ScAuS₂ in R3̄m, rhombohedral
functional: PBEsol, harmonic
lowest optical phonon at Γ (negative if imaginary) by PBEsol: 73 cm⁻¹
highest phonon at Γ without the LO shift by PBEsol: 418 cm⁻¹
lowest phonon among the waves that double the cell (negative if imaginary) by PBEsol: -17 cm⁻¹
most imaginary phonon (negative, or 0 if there is none) by PBEsol: -17 cm⁻¹
top of the phonon spectrum by PBEsol: 428 cm⁻¹